Computed values

Formula, Space group, Theory, Computed band gap [eV]
C22H30MgO10, P-1, r²SCAN+rVV10, 3.4